Calculated properties

| compound | symmetry | method | remark | result |
|---|---|---|---|---|
| ZnGaAlTe4 | I-4 | r²SCAN + SOC | - | Seebeck coefficient at zero doping and 600 K with 1/τ(E) ∝ DOS(E) -692 μV K⁻¹; Seebeck coefficient at zero doping and 900 K with 1/τ(E) ∝ DOS(E) -450 μV K⁻¹ |
| LiBa4CuO4(CO3)2 | I-42m | r²SCAN + SOC | The undoped crystal's own electrons and holes change the coefficient by 10 μV/K or more up to 10¹⁸ per cm³ at 900 K, and the second set's often at heavier doping and lower temperature too. Those values hang on the gap, and on giving electrons and holes the same relaxation time. r2SCAN usually makes a gap too narrow. HSE06 gives these bands a gap of 2.69 eV | Seebeck coefficient at zero doping and 900 K with 1/τ(E) ∝ DOS(E) -60 μV K⁻¹ |
| α-Zr2N2S | - | r²SCAN + SOC | The undoped crystal's own electrons and holes change the coefficient by 10 μV/K or more up to 10¹⁸ per cm³ at 900 K, and the second set's often at heavier doping and lower temperature too. Those values hang on the gap, and on giving electrons and holes the same relaxation time. r2SCAN usually makes a gap too narrow. HSE06 gives these bands a gap of 1.42 eV | Seebeck coefficient at zero doping and 600 K with 1/τ(E) ∝ DOS(E) 113 μV K⁻¹; Seebeck coefficient at zero doping and 900 K with 1/τ(E) ∝ DOS(E) 22 μV K⁻¹ |
| trigonal TlPt2S3 | P-3m1, no. 164 | r²SCAN + SOC | The undoped crystal's own electrons and holes change the coefficient by 10 μV/K or more up to 10¹⁹ per cm³ at 900 K, and the second set's often at heavier doping and lower temperature too. Those values hang on the gap, and on giving electrons and holes the same relaxation time. r2SCAN usually makes a gap too narrow. HSE06 gives these bands a gap of 1.51 eV | Seebeck coefficient at zero doping and 600 K with 1/τ(E) ∝ DOS(E) -114 μV K⁻¹; Seebeck coefficient at zero doping and 900 K with 1/τ(E) ∝ DOS(E) -182 μV K⁻¹ |
| orthorhombic Ca3GaAs3 | Pnma, no. 62 | HSE06 + SOC | - | Seebeck coefficient at zero doping and 600 K with 1/τ(E) ∝ DOS(E) 41 μV K⁻¹; Seebeck coefficient at zero doping and 900 K with 1/τ(E) ∝ DOS(E) -132 μV K⁻¹ |
| Nb2NiSe2S4 | C2/m | HSE06 + SOC | - | Seebeck coefficient at zero doping and 300 K with 1/τ(E) ∝ DOS(E) 3 μV K⁻¹; Seebeck coefficient at zero doping and 600 K with 1/τ(E) ∝ DOS(E) 40 μV K⁻¹; Seebeck coefficient at zero doping and 900 K with 1/τ(E) ∝ DOS(E) 51 μV K⁻¹ |
| cubic La3Au3Bi4 | I-43d, no. 220 | r²SCAN + SOC | The undoped crystal's own electrons and holes change the coefficient by 10 μV/K or more up to 10¹⁸ per cm³ at 300 K, up to 10²⁰ at 600 K and up to 10²⁰ at 900 K, and the second set's often at heavier doping and lower temperature too. Those values, of which some even have their sign reversed, hang on the gap, and on giving electrons and holes the same relaxation time. r2SCAN usually makes a gap too narrow. HSE06 gives these bands a gap of 0.49 eV | Seebeck coefficient at zero doping and 300 K with 1/τ(E) ∝ DOS(E) -631 μV K⁻¹; Seebeck coefficient at zero doping and 600 K with 1/τ(E) ∝ DOS(E) -327 μV K⁻¹; Seebeck coefficient at zero doping and 900 K with 1/τ(E) ∝ DOS(E) -219 μV K⁻¹ |
| CdAlSbTe | R3m | HSE06 + SOC | - | Seebeck coefficient at zero doping and 900 K with 1/τ(E) ∝ DOS(E) -810 μV K⁻¹ |